We ran DFT (PBE) on CdSb4 (P21/c) and found that its cell volume (10 atoms) is 339.5 Å³. We ran PET-MAD-S 1.6+D3(BJ) (machine-learned potential) on BiCl6In (P312) and found that its cell volume (Z = 1) is 231.6 Å³. We ran r2SCAN meta-GGA on Mg2S5Se3Zn6 (P3m1) and found that its cell volume (16 atoms) is 344.1 Å³ and its volume per atom is 21.51 Å³. When AlCuHg2Te4 (I-4) is calculated with r2SCAN+rVV10, the cell volume is 489.0 Å³ and the number of atoms in the cell is 16. We ran r2SCANh on Ag8Ga7InO16 (P1) and found that its cell volume is 443.2 Å³ and its number of formula units Z is 1. When PbSSeSn (R3m) is calculated with PET-OMat-S (machine-learned potential), the cell volume (hexagonal axes) is 330.0 Å³, the number of atoms in the cell is 12 and the volume per atom is 27.50 Å³. When AsAtS (P21/m) is calculated with HSE06 hybrid DFT, the cell volume is 201.6 Å³ and the number of atoms in the cell is 6. When Ba2GdInTe5 (Cmc21) is calculated with r2SCAN+D3, the cell volume is 1313 Å³, the number of formula units Z is 4 and the volume per atom is 36.47 Å³. When ZrTi2O5 (P21/c) is calculated with r2SCAN+U, the cell volume (64 atoms) is 714.9 Å³. When Ga7InSe8 (P-42m) is calculated with DFT (PBEsol), the cell volume (16 atoms) is 364.0 Å³. When Ag2ZnSiS2TeSe (Cm) is calculated with r2SCAN-L, the cell volume (Z = 2) is 381.9 Å³. When Ni2S3Se (P-3m1) is calculated with r2SCAN+rVV10, the cell volume is 194.3 Å³ and the number of atoms in the cell is 12. We ran r2SCAN meta-GGA on Co6Ga5V (Cmmm) and found that its cell volume (24 atoms) is 281.5 Å³. We ran DFT (PBE) on Fe11LuTi (Imm2) and found that its cell volume is 332.8 Å³, its number of formula units Z is 2 and its volume per atom is 12.80 Å³. We ran r2SCAN+U on A-site-ordered perovskite Co4Cu3O12Y and found that its cell volume is 356.4 Å³, its number of atoms in the cell is 40 and its volume per atom is 8.910 Å³. We ran DFT-LDA on Pb2Zr (Cmcm) and found that its cell volume (12 atoms) is 291.9 Å³. When N8Sc4WZr3 (R-3m) is calculated with r2SCAN meta-GGA, the cell volume (hexagonal axes, Z = 3) is 545.3 Å³. When GaO3Sc (Pbcn) is calculated with r2SCAN meta-GGA, the cell volume is 460.4 Å³, the number of formula units Z is 8 and the volume per atom is 11.51 Å³. We ran PET-OMat-S (machine-learned potential) on AlV2Zn2 (P1) and found that its cell volume (Z = 1) is 71.67 Å³ and its volume per atom is 14.33 Å³. When tungstenite (S2W) (P63/mmc) is calculated with GFN1-xTB (tight binding) (remark: doubtful: it relaxed to a cell whose proportions differ from the given one's by over 8%), the cell volume (Z = 2) is 102.5 Å³. When As2CrO7 (C2) is calculated with r2SCAN meta-GGA, the cell volume (Z = 2) is 237.8 Å³ and the volume per atom is 11.89 Å³. We ran r2SCAN0 on MnO24Sc7Y8 (P-1) and found that its cell volume is 479.6 Å³ and its number of atoms in the cell is 40. We ran MACE-MPA-0 (machine-learned potential) on Ag3Cu (Pmmn) and found that its cell volume (8 atoms) is 132.9 Å³ and its volume per atom is 16.62 Å³. When Mo6NbTa5 (Immm) is calculated with DFT (PBEsol), the cell volume (Z = 2) is 391.4 Å³.